Simulation summary

wolframite-type GaTaO4 [P2/c], Ga vacancy by DFT-HSE06 (remark: further charges may be stable) => transition level (2+/0) above Ev 1.32 eV, transition level (2+/0) below Ec 3.86 eV, acceptor ionization energy (0/-) 1.51 eV, acceptor level (0/-) below Ec 3.67 eV, transition level (-/3-) above Ev 1.58 eV, transition level (-/3-) below Ec 3.61 eV